First-principles data

r2SCAN+U predicts that Na4Ni7(PO4)6 [Cm, #8] has an energy above hull of 2 meV/atom and a density of 3.85 g/cm³. r²SCAN gives the Ir(4f) photoemission peak of A15 V3Ir (reference: iridium, in space group 225) a binding energy from the Fermi level of 60.80 eV, a binding energy shift of 0.00 eV, an initial state part of the shift of -0.21 eV and a screening part of the shift of 0.21 eV. r²SCAN predicts that CrCoSi [Pnma, #62] has a volume of 12 Å³ per atom. r²SCAN gives YAgZn [C2/m, #12] a plasma frequency of 4.02 eV, a rms Fermi velocity of 4.46 ×10⁵ m/s, a resistivity times mean free path of 15.0 ×10⁻¹⁶ Ω m², a lowest plasma frequency of 3.47 eV, a highest plasma frequency of 4.29 eV and a resistivity times mean free path along best axis of 12.4 ×10⁻¹⁶ Ω m². r2SCAN with HSE06 band edges predicts that a V_Zr center in hafnium zirconate (HfZrO4) [P-4m2, #115] has a unpaired electrons (charge +4) of 0.00, a unpaired electrons (charge +3) of 1, a unpaired electrons (charge +2) of 0.00, a unpaired electrons (charge +1) of 1 and a unpaired electrons (charge -1) of 1. r²SCAN gives cadmium(II) oxalate (CdC2O4) [P21/c, #14] an electronic permittivity of 2.97, an ionic permittivity of 3.82, a refractive index of 1.72, a birefringence of 0.254, a reflectance below the gap of 0.070 and an electronic polarisability of 7.80 Å³ per formula unit. r²SCAN gives SmOF [P4/nmm] a largest spin moment on one atom of 4.840 μB. HSE gives F on S's site in LiTlS [P4/nmm] a transition level above valence band (+1/0) of 1.51 eV and a transition level below conduction band (+1/0) of 0.00 eV. r²SCAN gives Pd6Cu5Bi [Cmmm, #65] a formation energy of -0.1 eV per atom. HSE gives a V_Se center in chalcopyrite silver selenogallate a transition level above valence band (+2/0) of 0.55 eV, a transition level below conduction band (+2/0) of 0.88 eV, a transition level above valence band (0/-1) of 1.19 eV and a transition level below conduction band (0/-1) of 0.24 eV. PBE0 predicts that Li2BaSrSb2 [P-3m1, #164] has a calculated smallest direct gap of 2.206 eV. r2SCAN+rVV10 predicts that Ag4NiTe4 [Immm, #71] has a magnetic moment of 0.0 μB per atom.